Simulation summary

## Pb2(HF2)(PF6)F2 (space group No. 2)
r2SCAN+rVV10 results
energy above hull: 0.0 meV/atom
cohesive energy: 4.13 eV/atom
density: 5.91 g/cm³
formation energy with spin-orbit coupling: -2.577 eV/atom

## Ca2IrZn7 (space group No. 115)
r²SCAN results
reflectance (450 nm): 61 %
reflectance (550 nm): 70 %
reflectance (633 nm): 72 %
reflectance (650 nm): 73 %

## BaLaAuSeS2 (space group No. 63), Se vacancy, in the growth that favours it most
r2SCAN+rVV10 with HSE06 band edges results
remark: further charges may be stable
formation energy with Fermi level in mid gap: 2.11 eV

## Cu2SiTe3 (space group Cc)
r2SCAN+rVV10 results
hole mass (at 3° from the normal to the ab plane): 0.11 m_e
hole mass (along b): 0.98 m_e
hole mass (at 3° from a): 1.5 m_e

## CrPt12Sn3 (space group No. 123)
r²SCAN results
resistivity times mean free path along worst axis: 54.3 ×10⁻¹⁶ Ω m²
spin polarisation of current: 21 %

## La2TaNb3Au4 (space group No. 21), on the lattice of La2TaNb3Ir4
r²SCAN results
lowest optical phonon at the zone centre (negative if imaginary): -89.69 cm⁻¹

## Zr(O2)(SO4) (space group No. 62)
r2SCAN + SOC results
valence spin splitting: 0.00 meV
valence spin splitting coefficient α: 0.00 eV Å
conduction spin splitting: 0.00 meV
conduction spin splitting coefficient α: 0.00 eV Å

## Rb2OsOCl5 (space group No. 107)
HSE results
calculated least direct gap: 1.68 eV

## NaHoSe2 (space group No. 166)
r2SCAN+rVV10 results
bulk modulus: 46 GPa

## Nb5B6 (space group Cmmm)
r²SCAN results
elastic constant (C11): 564 GPa
elastic constant (C12): 125 GPa
elastic constant (C13): 169 GPa
elastic constant (C22): 564 GPa
elastic constant (C23): 156 GPa
elastic constant (C33): 492 GPa

## ZrPt7 (space group Fm-3m), +3% uniaxial strain along [111]
EAM (force field) results
energy relative to the unstrained cell: 3.948 meV/atom
uniaxial stress, positive in tension: 2.530 GPa

## carbonyl sulfide (COS) (space group No. 160), at 1 GPa
rVV10 results
volume: 18.5 Å³ per atom

## amorphous HfAl2O5, Sn on Al's site, mean over sites
HSE results
remark: this method missed its lab check; a learned potential made the glass
vertical level above valence band (charge -1 to 0): 1.20 eV
vertical level below conduction band (charge -1 to 0): 4.53 eV

## Na4Y3BiO8 (space group No. 166)
r²SCAN results
field gradient Vzz (Y): 6.30 ×10²¹ V/m²
field gradient's asymmetry (Y): 0.40
field gradient Vzz (Bi): 6.46 ×10²¹ V/m²
field gradient's asymmetry (Bi): 0.00
quadrupole coupling size (Bi): 65.9 MHz
highest NQR line (Bi): 11.0 MHz

## La3InS6 (space group Cmc21)
r2SCAN+rVV10 results
distance to the next valence band: 0.00 eV

## HgSiN (space group P-3m1), wavelength: 633, thickness: 10
r2SCAN+rVV10, from the optical spectrum results
plasma energy of the free electrons: 4.66 eV

## SrNdCrRuO6 (space group No. 4)
r²SCAN results
formation energy: -2.57 eV per atom

## Mn6PtPd (space group No. 225)
GGA-PBEsol results
density: 11.40 g/cm³
mean distance to the nearest neighbour: 2.533 Å
lattice constant a: 7.164 Å
mean distance from the Mn site to its 12 nearest neighbours: 2.533 Å

## YReB4 (space group No. 55)
r²SCAN results
mean Bader charge (Y): 1.77 e
mean Bader charge (Re): 0.32 e
mean Bader charge (B): -0.52 e

## BaSrHg4 (space group No. 191)
r²SCAN results
colour CIELAB (L*): 76
colour CIELAB (a*): 2
colour CIELAB (b*): 11
colour CIELAB (C*): 11

## ZrMnRh2 (space group Fm-3m)
r²SCAN results
states at the Fermi level: 0.29 per eV per atom

## Pb2HgI4 (space group No. 166)
r2SCAN+rVV10 results
volume: 42.1 Å³ per atom

## ZrPt5Al (space group Cmmm)
r²SCAN results
formation energy: -0.98 eV per atom

## RbLi2Be2H7 (space group No. 62)
HSE results
calculated band gap: 5.37 eV